DFT results

* Ti-Ga compound TiGa2 in Cmmm, no. 65, uniaxially strained by +2.4% along [010]: WC calculated bandgap 0.0 eV
* CsK3Cl4 in Cmmm, +4.5% biaxial strain in the (010) plane: DFT-HSE06 calculated bandgap 6.0 eV